DFT results

r2SCAN gives Ag2InGaS4 [I-4] a cell volume V (16 atoms) of 368.7 Å³.

PBEsol gives Cs3RbCu2P2 [Pm] a volume of the unit cell of 244.4 Å³ and a number of atoms in the cell of 8.